Simulation summary

Task: estimate the r²SCAN result for the Ba-Ca-Ni compound BaCa3Ni [Pm-3m].
Answer: mean Bader basin volume (Ba) 44.4 Å³, mean Bader basin volume (Ca) 23.1 Å³ and mean Bader basin volume (Ni) 73.5 Å³

Task: estimate the r²SCAN result for the W-Cr compound W3Cr13 [Amm2].
Answer: mean Bader basin volume (W) 17.7 Å³ and mean Bader basin volume (Cr) 12.4 Å³

Task: estimate the r²SCAN result for the Sc-Zr-Ga compound ScZr2Ga9 [P4/mmm].
Answer: mean Bader basin volume (Sc) 11.2 Å³, mean Bader basin volume (Zr) 14.9 Å³ and mean Bader basin volume (Ga) 18.1 Å³

Task: estimate the r²SCAN result for the Ta-Mo-Cr compound Ta4Mo3Cr [P4/mmm].
Answer: mean Bader basin volume (Ta) 15.7 Å³, mean Bader basin volume (Mo) 17.6 Å³ and mean Bader basin volume (Cr) 13.9 Å³

Task: estimate the r²SCAN result for Li3Pu3SnS8 (lithium plutonium tin sulfide) [R-3m].
Answer: mean Bader basin volume (Li) 4.0 Å³, mean Bader basin volume (Pu) 20.4 Å³, mean Bader basin volume (Sn) 14.9 Å³ and mean Bader basin volume (S) 30.9 Å³

Q: What does r²SCAN give for La4GeSi3 [Pmm2]?
A: The mean Bader basin volume (La) is 25.6 Å³, the mean Bader basin volume (Ge) is 27.2 Å³ and the mean Bader basin volume (Si) is 26.6 Å³.

Q: What does r²SCAN give for eta-Ti3NiAl2N?
A: The mean Bader basin volume (Ti) is 10.7 Å³, the mean Bader basin volume (Ni) is 24.4 Å³, the mean Bader basin volume (Al) is 11.3 Å³ and the mean Bader basin volume (N) is 11.7 Å³.

Q: What does r2SCAN+rVV10 give for Rb3Ru2Br9 (rubidium ruthenium bromide) [P63/mmc]?
A: The mean Bader basin volume (Rb) is 27.8 Å³, the mean Bader basin volume (Ru) is 14.1 Å³ and the mean Bader basin volume (Br) is 33.7 Å³.

Task: estimate the r2SCAN+U result for VP4O12 [P21].
Answer: mean Bader basin volume (V) 6.8 Å³, mean Bader basin volume (P) 2.9 Å³ and mean Bader basin volume (O) 16.4 Å³

Q: What does r2SCAN+rVV10 give for Rb2CaThSe4 [P2/m]?
A: The mean Bader basin volume (Rb) is 28.8 Å³, the mean Bader basin volume (Ca) is 14.3 Å³, the mean Bader basin volume (Th) is 22.3 Å³ and the mean Bader basin volume (Se) is 40.5 Å³.

Q: What does r²SCAN give for the Sc-Ni-Pd-Al compound ScNiPdAl [F-43m]?
A: The mean Bader basin volume (Sc) is 9.8 Å³, the mean Bader basin volume (Ni) is 17.3 Å³, the mean Bader basin volume (Pd) is 22.5 Å³ and the mean Bader basin volume (Al) is 9.7 Å³.

Q: What does r²SCAN give for CaLaCu4Si2 (calcium lanthanum copper silicide) [P-6m2]?
A: The mean Bader basin volume (Ca) is 14.7 Å³, the mean Bader basin volume (La) is 23.5 Å³, the mean Bader basin volume (Cu) is 16.7 Å³ and the mean Bader basin volume (Si) is 20.4 Å³.

Q: What does r²SCAN give for the Ho-Rh compound Ho5Rh3 [P63/mcm]?
A: The mean Bader basin volume (Ho) is 18.5 Å³ and the mean Bader basin volume (Rh) is 29.1 Å³.

Task: estimate the r2SCAN+rVV10 result for La5NiTe2 (lanthanum nickel telluride) [Pbam].
Answer: mean Bader basin volume (La) 27.4 Å³, mean Bader basin volume (Ni) 27.4 Å³ and mean Bader basin volume (Te) 38.7 Å³

Task: estimate the r2SCAN+U result for K2PuW3O12 (potassium plutonium tungsten oxide) [R-3m].
Answer: mean Bader basin volume (K) 23.9 Å³, mean Bader basin volume (Pu) 16.2 Å³, mean Bader basin volume (W) 8.5 Å³ and mean Bader basin volume (O) 16.0 Å³

Q: What does r²SCAN give for the Y-Pd-Zn compound Y3Pd2Zn9 [Immm]?
A: The mean Bader basin volume (Y) is 15.9 Å³, the mean Bader basin volume (Pd) is 21.0 Å³ and the mean Bader basin volume (Zn) is 17.1 Å³.